DFT results

We ran r2SCAN on Ir₂MnPt (space group #123) and found that its magnetic moment is 0.00 μB/atom.
We ran r²SCAN and r²SCAN+rVV10 on ordered Mg₀.₅Hg₀.₅Se (space group #31) (remark: signs depend on the cell's orientation) and found that its bare electronic contribution to r33 is -4.31 pm/V, its bare electronic contribution to r13 is 1.97 pm/V, its bare electronic contribution to r51 is 2.13 pm/V, its bare electronic contribution to r23 is 1.53 pm/V and its bare electronic contribution to r42 is 1.51 pm/V.